Calculated properties

DFT-r2SCAN predicts that LaMg11Zn in C2/m has an E_above_hull of 2 meV atom⁻¹, a cohesive energy E_c of 1.96 eV atom⁻¹, a density of states at the Fermi level of 0.36 per eV per atom, a band value of the electronic specific heat coefficient of 11.0 mJ/(mol K²) and a mass density of 2.60 g/cm³.

DFT-r2SCAN predicts that MnRh4 in I4/m has an E_above_hull of 13 meV atom⁻¹, a cohesive energy E_c of 5.17 eV atom⁻¹, a density of states at the Fermi level of 1.15 per eV per atom, a band value of the electronic specific heat coefficient of 13.55 mJ/(mol K²) and a mass density of 11.29 g/cm³.

DFT-r2SCAN gives MoPd12Zn3 in P4/mmm an E_above_hull of 43 meV atom⁻¹, a cohesive energy E_c of 3.97 eV atom⁻¹, a density of states at the Fermi level of 0.73 per eV per atom, a band value of the electronic specific heat coefficient of 27.7 mJ/(mol K²) and a mass density of 11.14 g/cm³.

DFT-r2SCAN predicts that CoAlAm3S7 in P63 has an E_above_hull of 28 meV atom⁻¹, a cohesive energy E_c of 4.58 eV atom⁻¹, a density of states at the Fermi level of 0.62 per eV per atom, a band value of the electronic specific heat coefficient of 17.5 mJ/(mol K²), a mass density of 6.72 g/cm³ and a formation energy per atom including spin-orbit coupling of -1.618 eV atom⁻¹.

DFT-r2SCAN gives CaAgIn6 in P4/mmm an E_above_hull of 44 meV atom⁻¹, a cohesive energy E_c of 2.62 eV atom⁻¹, a density of states at the Fermi level of 0.33 per eV per atom, a band value of the electronic specific heat coefficient of 6.16 mJ/(mol K²) and a mass density of 6.54 g/cm³.

DFT-r2SCAN gives La3Ga in Pm-3m an E_above_hull of 72 meV atom⁻¹, a cohesive energy E_c of 3.97 eV atom⁻¹, a density of states at the Fermi level of 1.44 per eV per atom, a band value of the electronic specific heat coefficient of 13.52 mJ/(mol K²) and a mass density of 6.73 g/cm³.

DFT-r2SCAN gives Ca4PdAgAu2 in R-3m an E_above_hull of 38 meV atom⁻¹, a cohesive energy E_c of 3.42 eV atom⁻¹, a density of states at the Fermi level of 0.69 per eV per atom, a band value of the electronic specific heat coefficient of 13.04 mJ/(mol K²), a mass density of 6.85 g/cm³ and a formation energy per atom including spin-orbit coupling of -0.648 eV atom⁻¹.

DFT-r2SCAN gives Sr3Al2HfO9 in P-3m1 an E_above_hull of 84 meV atom⁻¹, a cohesive energy E_c of 6.07 eV atom⁻¹, a density of states at the Fermi level of 0.33 per eV per atom, a band value of the electronic specific heat coefficient of 11.7 mJ/(mol K²), a mass density of 5.94 g/cm³ and a formation energy per atom including spin-orbit coupling of -3.103 eV atom⁻¹.